Computed values

1. Mg3In5 [I4/mmm, no. 139]: r2SCAN meta-GGA ΔE_f -0.10 eV/atom
2. LaNiPdSnSb [P4/nmm], 119Sn Mössbauer spectrum: r2SCAN meta-GGA isomer shift (IS) at the Sn site relative to CaSnO3 or SnO2 1.78 mm/s, Sn quadrupole splitting 1.24 mm/s, EFG V_zz (Sn) -14.9 ×10²¹ V/m², η_Q(Sn) 0.00
3. CaMgTe2 [P-4m2]: r2SCAN meta-GGA volume 38.8 Å3/atom
4. NiPt12Ga3 [P4/mmm, no. 123]: r2SCAN meta-GGA distance between the nearest nickel and platinum atoms 2.72 angstrom, nearest-neighbour Pt–Pt distance 2.72 angstrom, distance between the nearest platinum and gallium atoms 2.75 angstrom